Simulation summary

According to r²SCAN+SOC, Sc2BaS3 (P-3m1) has a density of states within about 0.2 eV of the Fermi energy of 0.464 states/eV per atom.
According to hybrid DFT (HSE06), Ni2NaIO6 (R3) has a calculated smallest direct band-gap energy Eg,dir of 3.56 eV and a calculated SOC-corrected band gap of 3.44 eV.
According to DFT (r2SCAN), RhNiP (P4/nmm) (remark: metallic, and in good metals electrons carry most of the heat) has an electronic thermal conductivity from the Wiedemann–Franz law at 300 K of 38 W m-1 K-1, a ratio of bulk to shear moduli (K/G) of 2.67, a longitudinal sound velocity of 6.30 km s⁻¹, a transverse wave speed cT of 3.15 km s⁻¹, an average sound velocity of 3.53 km s⁻¹, a ΘD of 461 K and a minimum lattice thermal conductivity of 1.3 W m-1 K-1.
At the optB88-vdW level, Ru3WN4 (Pmm2) shows a density of states within about 0.2 eV of the Fermi energy of 0.634 states/eV per atom.
At the DFT (r2SCAN) level, Mn3Cr3B8 (Pmm2) shows a volume scaling exponent of the magnetic moment of 2.86 and an incompressibility K of 230 GPa.
According to r²SCAN shifted to the HSE06 gap, Cu2Nb8O21 (C2/m) has a RI (long-wavelength limit) of 2.52, a high-frequency dielectric constant of 6.36, an index of refraction n for 589 nm light of 2.92, an optical anisotropy Δn in the long-wavelength limit of 0.167, an optical anisotropy Δn (589 nm) of 0.592 and a threshold energy for direct absorption of 1 per micrometer of 2.18 eV.
At the r²SCAN+U level, NiCuCaF6 (P42nm) shows an energy above the convex hull of 71 meV per atom and a D_calc of 4.06 g/cc.
According to DFT (r2SCAN), NpKB12 (Fm-3m) has a net magnetization of 0.0 μ_B/atom.